Simulation summary

AlB3Sb3As (space group Pm) by r²SCAN => lowest optical phonon at the zone centre (negative if imaginary) 34.58 cm⁻¹
AgBS2 (space group C2/c), -2% biaxial strain in the (001) plane by r2SCAN+D3(BJ) (remark: doubtful: it relaxed to a cell whose proportions differ from the given one's by over 8%) => lowest optical phonon at the zone centre (negative if imaginary) 14.71 cm⁻¹
AlBN2 (space group R3m) by r²SCAN => lowest optical phonon at the zone centre (negative if imaginary) 167.7 cm⁻¹, mean lattice thermal conductivity at 300 K 34.44 W/(m K), lattice thermal conductivity across the c axis at 300 K 36.21 W/(m K), mean lattice thermal conductivity at 300 K with a single isotope of each element 35.01 W/(m K)
rhombohedral Sb (space group R-3m), +2.25% shear strain between [1-100] and [0001] by LDA => lowest optical phonon at the zone centre (negative if imaginary) 96.84 cm⁻¹
rhombohedral MgLaCuAu (space group R3m) by PBEsol => lowest optical phonon at the zone centre (negative if imaginary) 92.69 cm⁻¹, resistivity from phonons at 300 K (in the basal plane) 18.80 μΩ cm, resistivity from phonons at 300 K (along c) 49.93 μΩ cm, electron-phonon coupling constant λ 0.469, electrons' mean free path at 300 K 5.371 nm
ZnHgS2 (space group P3m1), on the lattice of ZnHgSe2 by PBEsol => lowest optical phonon at the zone centre (negative if imaginary) 29.27 cm⁻¹
rhombohedral TiNb$_{2}$Si$_{2}$C$_{5}$ (space group R3m), at the lattice parameters of HfNb$_{2}$Si$_{2}$C$_{5}$ by PBEsol => lowest optical phonon at the zone centre (negative if imaginary) 67.91 cm⁻¹
tetragonal ZrVRu$_{2}$ (space group P4/mmm) by LDA => lowest optical phonon at the zone centre (negative if imaginary) 90.60 cm⁻¹
trigonal InSnSb (space group P3m1), [0001] axis strained by +1.5%, remaining dimensions unchanged by SevenNet-0 (machine-learned potential) => lowest optical phonon at the zone centre (negative if imaginary) 58.54 cm⁻¹
orthorhombic TiIrPtAu (space group Pmmm), at the lattice parameters of TiIrPtNi by PBEsol => lowest optical phonon at the zone centre (negative if imaginary) 139.0 cm⁻¹
rhombohedral CaNi$_{4}$O$_{8}$ (space group R-3m), under biaxial strain of +1.5% in the (0001) plane, other dimensions fixed by PBEsol => lowest optical phonon at the zone centre (negative if imaginary) 136.0 cm⁻¹
rhombohedral NaLi$_{2}$MoF$_{6}$ (space group R-3), [0001] axis strained by +3%, remaining dimensions unchanged by PBEsol => lowest optical phonon at the zone centre (negative if imaginary) 101.7 cm⁻¹
rhombohedral HIrSSe (space group R3m) by MACE-MPA-0 (machine-learned potential) => lowest optical phonon at the zone centre (negative if imaginary) 172.1 cm⁻¹
monoclinic Ag$_{2}$CaSnO$_{4}$ (space group P2/m) by SevenNet-l3i5 (machine-learned potential) => lowest optical phonon at the zone centre (negative if imaginary) 15.46 cm⁻¹
WC-type NbN (space group P-6m2) by SOGGA => lowest optical phonon at the zone centre (negative if imaginary) 532.6 cm⁻¹
tetragonal Ba$_{2}$Li (space group I4/mcm) by PET-MAD-S 1.6 (machine-learned potential) => lowest optical phonon at the zone centre (negative if imaginary) 15.32 cm⁻¹